DFT results

Compound & Space group & Method & Result \\
\hline
MnFe14Co & Cmmm & r²SCAN+SOC & orbital moments (spins along c, Co) 0.066 μB \\
TiAu4In & Pmmm & r²SCAN+SOC & orbital moments (spins along a, Ti) 0.004 μB \\
VAsO4 & P21/c & r²SCAN+SOC & orbital moments (spins along b, V) -0.040 μB \\
Co₂LaSi & Cmcm & r²SCAN+SOC & orbital moments (spins along a, La) -0.002 μB \\
Sr3MnN3 & P63/m & r²SCAN+SOC & orbital moments (spins along c, Mn) -0.021 μB \\
Zr3MnIr2 & P4/mmm & r²SCAN+SOC & orbital moments (spins along a, Ir) 0.019 μB \\
ZnFe₂Cr & Cmmm & r²SCAN+SOC & orbital moments (spins along b, Cr) -0.011 μB; orbital moments (spins along c, Cr) 0.004 μB \\
AlFeMnHf & F4̄3m & r²SCAN+SOC & orbital moments (spins along a, Hf) -0.024 μB; orbital moments (spins along a, Mn) -0.020 μB; orbital moments (spins along a, Fe) 0.037 μB \\
CoFeZr₂ & Fm3̄m & r²SCAN+SOC & orbital moments (spins along a, Zr) -0.011 μB; orbital moments (spins along a, Fe) 0.023 μB; orbital moments (spins along a, Co) 0.052 μB \\
Ti2Ta2Co & I4/mmm & r²SCAN+SOC & orbital moments (spins along c, Co) 0.054 μB; orbital moments (spins along a, Ta) 0.003 μB; orbital moments (spins along a, Co) 0.055 μB \\
CrNiAl2 & P4/mmm & r²SCAN+SOC & orbital moments (spins along c, Ni) 0.011 μB; orbital moments (spins along a, Ni) 0.024 μB \\
MnNi4 & I4/m & r²SCAN+SOC & orbital moments (spins along c, Ni) 0.042 μB; orbital moments (spins along a, Ni) 0.046 μB \\
Fe₂Y₃Ge₃ & Cmcm & r²SCAN+SOC & orbital moments (spins along b, Fe) 0.065 μB; orbital moments (spins along c, Fe) 0.064 μB \\
YCr(BO3)2 & R-3 & r²SCAN+SOC & orbital moments (spins along c, Cr) -0.025 μB; orbital moments (spins along a, Cr) -0.027 μB \\
CuMn2Se2S2 & F-43m & r²SCAN+SOC & orbital moments (spins along a, Mn) 0.008 μB; orbital moments (spins along a, Se) 0.011 μB \\
FeTaY & P4/nmm & r²SCAN+SOC & orbital moments (spins along c, Y) -0.001 μB; orbital moments (spins along c, Fe) 0.044 μB; orbital moments (spins along a, Fe) 0.031 μB \\
Mn₄Cr₃V & Pmmm & r²SCAN+SOC & orbital moments (spins along c, V) -0.021 μB; orbital moments (spins along b, V) -0.021 μB \\
Co₂Nb₂Mg & P4/mbm & r²SCAN+SOC & orbital moments (spins along c, Co) 0.048 μB; orbital moments (spins along a, Nb) 0.001 μB; orbital moments (spins along a, Co) 0.041 μB \\
VCoIr6 & P4/mmm & r²SCAN+SOC & orbital moments (spins along c, Co) 0.108 μB \\
Rb2NaMnO4 & P21/m & r²SCAN+SOC & orbital moments (spins along b, Mn) -0.021 μB \\
Co₂HfMg & P4/mmm & r²SCAN+SOC & orbital moments (spins along c, Co) 0.051 μB; orbital moments (spins along a, Co) 0.050 μB \\
PtCrB & Cmcm & r²SCAN+SOC & orbital moments (spins along b, B) 0.001 μB; orbital moments (spins along a, B) 0.002 μB \\
FeCrB & P6̄2m & r²SCAN+SOC & orbital moments (spins along c, Fe) 0.031 μB; orbital moments (spins along [120], Cr) 0.003 μB \\
CrSc₃Na₄Se₈ & R3̄m & r²SCAN+SOC & orbital moments (spins along a, Cr) 0.001 μB \\
In₂PtCo₂Sc₅ & P4/mbm & r²SCAN+SOC & orbital moments (spins along c, Co) 0.029 μB; orbital moments (spins along a, Co) 0.034 μB \\
Pt₃Co & Pmmm & r²SCAN+SOC & orbital moments (spins along b, Co) 0.081 μB \\
Nb3CrMn2 & P4/mmm & r²SCAN+SOC & orbital moments (spins along c, Cr) -0.007 μB; orbital moments (spins along a, Cr) -0.005 μB; orbital moments (spins along a, Mn) 0.006 μB \\
full-Heusler GaZrCo₂ & - & r²SCAN+SOC & orbital moments (spins along c, Co) 0.044 μB; orbital moments (spins along a, Co) 0.047 μB \\
Zn₄CoTi₅ & P4/mmm & r²SCAN+SOC & orbital moments (spins along c, Co) 0.036 μB; orbital moments (spins along a, Co) 0.040 μB \\
perovskite VKF₃ & - & r²SCAN+SOC & orbital moments (spins along a, V) -0.025 μB \\
Co₆La₁₂Si & Im3̄ & r²SCAN+SOC & orbital moments (spins along b, Co) 0.040 μB; orbital moments (spins along a, La) -0.002 μB; orbital moments (spins along a, Co) 0.043 μB \\
FeNi2InN & P4/mmm & r²SCAN+SOC & orbital moments (spins along c, Fe) 0.052 μB; orbital moments (spins along c, Ni) 0.009 μB; orbital moments (spins along c, N) 0.000 μB; orbital moments (spins along a, Ni) 0.009 μB; orbital moments (spins along a, N) 0.003 μB \\